Computed values

When CsICl<sub>3</sub> (I4/mmm, #139) is calculated with r2SCAN+rVV10 shifted to the HSE06 gap, the calculated onset above band gap is 0.00 eV, the onset of direct absorption at 10 per μm is 2.37 eV, the direct absorption at 589 nm is 0.00 per μm and the efficiency of an ideal solar cell 0.5 μm thick by direct absorption is 15.0 %.
We ran r2SCAN shifted to the HSE06 gap on PbMgCdO<sub>4</sub> (Imma, #74) and found that its calculated onset above band gap is 0.17 eV, its onset of direct absorption at 10 per μm is 3.00 eV, its direct absorption at 589 nm is 0.14 per μm and its efficiency of an ideal solar cell 0.5 μm thick by direct absorption is 17.4 %.